According to rSCAN, ordered Sc0.5In0.5N in No. 115 ((001) biaxial strain, ε = +1%) has a conduction-band effective mass of 0.28 m_e. According to GGA-PBEsol, CaCAs2 in No. 166 (remark: doubtful) has a conduction-band effective mass of 0.93 m_e. At the r²SCAN level, InYN2 in No. 156 shows a conduction-band effective mass of 0.14 m_e. According to LDA, ordered AlP0.75As0.25 in No. 160 has a conduction-band effective mass of 0.31 m_e.